Calculated properties

tetragonal InPS<sub>4</sub> (100) on top of TiO<sub>2</sub> (100) (P4<sub>2</sub>/mnm) by r2SCAN+rVV10 with HSE06 band edges → valence band step from TiO<sub>2</sub> to InPS<sub>4</sub> 0.98 eV, conduction band step from TiO<sub>2</sub> to InPS<sub>4</sub> 1.08 eV